Computed values

rutile zinc fluoride by PBE0 -> volume of the unit cell (6 atoms) 70.44 Å³